Calculated properties

BaS3V (space group Cmmm, no. 65)
functional: PBE
crystallographic density Dx: 4.36 g/cc
E_compound − E_competing phases: 113 meV atom⁻¹
cohesive energy per atom: 4.58 eV atom⁻¹
D(EF): 0.30 per eV per atom
experiment: BaS3V (hexagonal, P63/mmc): density = 4.28 g/cm³ (X-ray diffraction)

cubic perovskite Cl3MnRb
functional: r²SCAN+U
crystallographic density Dx: 3.14 g/cc
E_compound − E_competing phases: -7 meV atom⁻¹
experiment: Cl3MnRb (hexagonal, hexagonal BaTiO3 type, P63/mmc): density = 3.09 g/cm³ (pycnometry)

Cr2O6U (space group P-31m, no. 162)
functional: r²SCAN+U
crystallographic density Dx: 7.25 g/cc
E_compound − E_competing phases: -17 meV atom⁻¹
experiment: Cr2O6U (phase not stated): density = 7.31 g/cm³ (calculated from X-ray cell, powder X-ray diffraction)

C3GaTa4 (space group P3m1, no. 156)
functional: r2SCAN
crystallographic density Dx: 13.57 g/cc
E_compound − E_competing phases: 7 meV atom⁻¹
cohesive energy per atom: 7.84 eV atom⁻¹
D(EF): 0.30 per eV per atom

ZrVO3(PO4) (space group P-3)
functional: PBEsol
crystallographic density Dx: 2.70 g/cc

Ag3F14V2 (space group R-3m, no. 166)
functional: r²SCAN+U
crystallographic density Dx: 4.40 g/cc
E_compound − E_competing phases: 29 meV atom⁻¹
D(EF): 0.29 per eV per atom

ClO3Sr2V (space group P4/nmm, no. 129)
functional: r²SCAN+rVV10
crystallographic density Dx: 4.75 g/cc
E_compound − E_competing phases: -10 meV atom⁻¹
cohesive energy per atom: 5.65 eV atom⁻¹
D(EF): 0.35 per eV per atom

HgK2Pb4 (space group I-42m, no. 121)
functional: r²SCAN+rVV10
crystallographic density Dx: 6.86 g/cc
E_compound − E_competing phases: 149 meV atom⁻¹
cohesive energy per atom: 2.23 eV atom⁻¹

Ba2BiO6Sc (space group Fm-3m, no. 225)
functional: r2SCAN
crystallographic density Dx: 7.04 g/cc
E_compound − E_competing phases: -98 meV atom⁻¹
cohesive energy per atom: 5.42 eV atom⁻¹

Ti3Mn3BP2 (space group P-62m), no spin
functional: r2SCAN
crystallographic density Dx: 6.09 g/cc
cohesive energy per atom: 4.95 eV atom⁻¹
D(EF): 0.13 per eV per atom

BErIr3 (space group Pm-3m, no. 221)
functional: PBE
crystallographic density Dx: 16.84 g/cc
E_compound − E_competing phases: 6 meV atom⁻¹
D(EF): 0.50 per eV per atom

AgVF7 (space group P21)
functional: r²SCAN+U
crystallographic density Dx: 3.56 g/cc
E_compound − E_competing phases: 9 meV atom⁻¹

AuNi3Sb8 (space group R-3, no. 148)
functional: r2SCAN
crystallographic density Dx: 8.63 g/cc
E_compound − E_competing phases: 19 meV atom⁻¹
cohesive energy per atom: 3.29 eV atom⁻¹
D(EF): 0.32 per eV per atom

Ba2CoNiO5 (space group C2, no. 5)
functional: r2SCAN
crystallographic density Dx: 5.81 g/cc
E_compound − E_competing phases: 105 meV atom⁻¹
cohesive energy per atom: 5.02 eV atom⁻¹

F4Re (space group I4/m, no. 87)
functional: r2SCAN
crystallographic density Dx: 6.43 g/cc
E_compound − E_competing phases: 26 meV atom⁻¹
cohesive energy per atom: 4.39 eV atom⁻¹
experiment: F4Re (phase not stated): density = 7.49 g/cm³

TcPt3 (space group Pm-3m)
functional: r2SCAN
crystallographic density Dx: 18.49 g/cc
E_compound − E_competing phases: 134 meV atom⁻¹
cohesive energy per atom: 5.87 eV atom⁻¹
D(EF): 0.87 per eV per atom